Computed values

At the r²SCAN+U level, cubic CsFeO₂ shows a cell volume V (Z = 8) of 622.4 Å³.